First-principles data

According to PBE, Ru4Pt (P-3m1) has a unit-cell volume (10 atoms) of 141.6 Å³.
At the r2SCAN level, Sn3Cu2AgS8 (R-3m) shows a unit-cell volume (hexagonal axes, Z = 3) of 904.6 Å³.
At the MS-B86bl level, InGa2AlSb4 (Amm2) shows a cell volume V of 495.1 Å³ and a number of formula units Z of 2.
According to PBEsol, Ge2TiSiO8 (Pmmm) has a unit cell volume of 112.3 Å³ and a number of atoms in the cell of 12.
According to PBEsol, Sr2SbNbO6 (I4/m) has a unit cell volume of 282.1 Å³ and a number of formula units Z of 2.
According to r²SCAN+U, perovskite YVO3 (Pnma) has a unit cell volume (Z = 4) of 225.8 Å³ and a volume per atom of 11.29 Å³.
At the PET-MAD-S 1.6 (machine-learned potential) level, InGa5N3As3 (P3m1) shows a cell volume (Z = 1) of 208.0 Å³.
At the optB88-vdW level, CsCl-type MgPd shows a unit cell volume (2 atoms) of 31.81 Å³.